First-principles data

r²SCAN+U predicts that Ag2FeScO4 (P-3m1) (at 600 K) has a lattice thermal conductivity of 8.7 W/(m K), an isotopically pure lattice thermal conductivity of 8.7 W/(m K), a lattice thermal conductivity in 100 nm grains of 6.3 W/(m K), a lattice thermal diffusivity of 2.9 mm²/s, an isochoric heat capacity of 2.97 MJ/(m³ K) and a heat capacity weighted anharmonic linewidth percent of frequency of 5.7.
DFT (r2SCAN) predicts that ScAlO₃ (P2₁/m) (at 600 K) has a lattice thermal conductivity of 13 W/(m K), an isotopically pure lattice thermal conductivity of 13 W/(m K), a lattice thermal conductivity in 100 nm grains of 8.7 W/(m K), a lattice thermal diffusivity of 4.1 mm²/s, an isochoric heat capacity of 3.15 MJ/(m³ K) and a heat capacity weighted anharmonic linewidth percent of frequency of 2.5.
DFT (r2SCAN) gives Na₂Li₂B₂O₅ (Cmcm) (at 300 K) a lattice thermal conductivity (b) of 2.0 W/(m K) and a lattice thermal conductivity (c) of 2.0 W/(m K).
DFT (r2SCAN) predicts that SrMn₂AsP (I4mm) (at 600 K) has a lattice thermal conductivity (a) of 2.1 W/(m K), a lattice thermal conductivity (b) of 2.1 W/(m K) and a lattice thermal conductivity (c) of 0.91 W/(m K).
DFT (r2SCAN) predicts that monoclinic Sr₂ScSbO₆ (at 600 K) has a lattice thermal conductivity of 2.0 W/(m K), an isotopically pure lattice thermal conductivity of 2.0 W/(m K), a lattice thermal conductivity in 100 nm grains of 1.8 W/(m K), a lattice thermal diffusivity of 0.68 mm²/s, an isochoric heat capacity of 2.98 MJ/(m³ K) and a heat capacity weighted anharmonic linewidth percent of frequency of 5.6.
DFT (r2SCAN) predicts that SrGe(BO₃)₂ (R3̄) (at 600 K) has a lattice thermal conductivity (a) of 5.6 W/(m K), a lattice thermal conductivity (b) of 5.6 W/(m K) and a lattice thermal conductivity (c) of 3.2 W/(m K).
r²SCAN+U predicts that FeScTeO₆ (P4₂nm) (at 300 K) has a lattice thermal conductivity of 14 W/(m K), an isotopically pure lattice thermal conductivity of 15 W/(m K), a lattice thermal conductivity in 100 nm grains of 8.4 W/(m K), a lattice thermal diffusivity of 5.4 mm²/s, an isochoric heat capacity of 2.70 MJ/(m³ K) and a heat capacity weighted anharmonic linewidth percent of frequency of 1.3.
DFT (r2SCAN) predicts that GaVO₄ (Cmcm) (at 600 K) has a lattice thermal conductivity (a) of 7.2 W/(m K), a lattice thermal conductivity (b) of 5.6 W/(m K) and a lattice thermal conductivity (c) of 5.4 W/(m K).
DFT (r2SCAN) predicts that Mg₂CrN₃ (Cmc2₁) (at 600 K) has a lattice thermal conductivity (a) of 11 W/(m K), a lattice thermal conductivity (b) of 12 W/(m K) and a lattice thermal conductivity (c) of 13 W/(m K).
DFT (r2SCAN) gives PbBiO2Cl (Cmcm) (at 300 K) a lattice thermal conductivity (a) of 3.5 W/(m K), a lattice thermal conductivity (b) of 0.83 W/(m K) and a lattice thermal conductivity (c) of 3.7 W/(m K).
DFT (r2SCAN) gives Ca₂HfO₄ (Pbam) (at 600 K) a lattice thermal conductivity (a) of 3.4 W/(m K), a lattice thermal conductivity (b) of 3.1 W/(m K) and a lattice thermal conductivity (c) of 7.0 W/(m K).
DFT (r2SCAN) predicts that Na2Zn2Si2O7 (Ama2) (at 300 K) has a lattice thermal conductivity of 2.6 W/(m K), an isotopically pure lattice thermal conductivity of 2.6 W/(m K), a lattice thermal conductivity in 100 nm grains of 2.0 W/(m K), a lattice thermal diffusivity of 1.1 mm²/s, an isochoric heat capacity of 2.42 MJ/(m³ K) and a heat capacity weighted anharmonic linewidth percent of frequency of 2.9.
DFT (r2SCAN) predicts that Ge₃O₄ (P4₂/mbc) (at 300 K) has a lattice thermal conductivity (a) of 7.2 W/(m K), a lattice thermal conductivity (b) of 7.2 W/(m K) and a lattice thermal conductivity (c) of 14 W/(m K).
DFT (r2SCAN) predicts that zircon-type YAsO4 (I41/amd) (at 600 K) has a lattice thermal conductivity of 6.5 W/(m K), an isotopically pure lattice thermal conductivity of 6.5 W/(m K), a lattice thermal conductivity in 100 nm grains of 5.1 W/(m K), a lattice thermal diffusivity of 2.3 mm²/s, an isochoric heat capacity of 2.86 MJ/(m³ K) and a heat capacity weighted anharmonic linewidth percent of frequency of 2.7.
DFT (r2SCAN) predicts that GdInO₃ (P6₃cm) (at 300 K) has a lattice thermal conductivity (a) of 12 W/(m K), a lattice thermal conductivity (b) of 12 W/(m K) and a lattice thermal conductivity (c) of 13 W/(m K).
r²SCAN+rVV10 predicts that Ag2In2TeS3 (C2) (at 300 K) has a lattice thermal conductivity of 0.58 W/(m K), an isotopically pure lattice thermal conductivity of 0.58 W/(m K), a lattice thermal conductivity in 100 nm grains of 0.49 W/(m K), a lattice thermal diffusivity of 0.39 mm²/s, an isochoric heat capacity of 1.48 MJ/(m³ K) and a heat capacity weighted anharmonic linewidth percent of frequency of 4.9.
DFT (r2SCAN) gives GaAl3N4 (Cm) (at 300 K) a lattice thermal conductivity of 150 W/(m K), an isotopically pure lattice thermal conductivity of 150 W/(m K), a lattice thermal conductivity in 100 nm grains of 41 W/(m K), a lattice thermal diffusivity of 60 mm²/s, an isochoric heat capacity of 2.43 MJ/(m³ K) and a heat capacity weighted anharmonic linewidth percent of frequency of 0.26.
r²SCAN+rVV10 predicts that Sr₆SeS₅ (C2/m) (at 600 K) has a lattice thermal conductivity of 4.0 W/(m K), an isotopically pure lattice thermal conductivity of 4.0 W/(m K), a lattice thermal conductivity in 100 nm grains of 2.6 W/(m K), a lattice thermal diffusivity of 2.7 mm²/s, an isochoric heat capacity of 1.47 MJ/(m³ K) and a heat capacity weighted anharmonic linewidth percent of frequency of 2.6.
r²SCAN+rVV10 gives Bi₂AsS₂ (C2/m) (at 300 K) a lattice thermal conductivity (a) of 1.2 W/(m K), a lattice thermal conductivity (b) of 3.5 W/(m K) and a lattice thermal conductivity (c) of 1.3 W/(m K).
r²SCAN+rVV10 gives CuIn₅Se₄S₄ (P4̄2m) (at 600 K) a lattice thermal conductivity (a) of 1.8 W/(m K), a lattice thermal conductivity (b) of 1.8 W/(m K) and a lattice thermal conductivity (c) of 1.3 W/(m K).
DFT (r2SCAN) gives Gd₂WO₆ (P2₁2₁2₁) (at 600 K) a lattice thermal conductivity (a) of 1.8 W/(m K), a lattice thermal conductivity (b) of 1.8 W/(m K) and a lattice thermal conductivity (c) of 1.9 W/(m K).
DFT (r2SCAN) gives Ba3MgPtO6 (R-3c) (at 300 K) a lattice thermal conductivity of 5.0 W/(m K), an isotopically pure lattice thermal conductivity of 5.0 W/(m K), a lattice thermal conductivity in 100 nm grains of 3.5 W/(m K), a lattice thermal diffusivity of 2.2 mm²/s, an isochoric heat capacity of 2.25 MJ/(m³ K) and a heat capacity weighted anharmonic linewidth percent of frequency of 2.2.
DFT (r2SCAN) gives Na₂UTe₂O₁₀ (C2/m) (at 300 K) a lattice thermal conductivity of 2.5 W/(m K), an isotopically pure lattice thermal conductivity of 2.6 W/(m K), a lattice thermal conductivity in 100 nm grains of 2.1 W/(m K), a lattice thermal diffusivity of 1.1 mm²/s, an isochoric heat capacity of 2.27 MJ/(m³ K) and a heat capacity weighted anharmonic linewidth percent of frequency of 3.7.
DFT (r2SCAN) gives BaAg2ZnF8 (P-1) (at 300 K) a lattice thermal conductivity of 1.9 W/(m K), an isotopically pure lattice thermal conductivity of 1.9 W/(m K), a lattice thermal conductivity in 100 nm grains of 1.6 W/(m K), a lattice thermal diffusivity of 0.77 mm²/s, an isochoric heat capacity of 2.43 MJ/(m³ K) and a heat capacity weighted anharmonic linewidth percent of frequency of 5.9.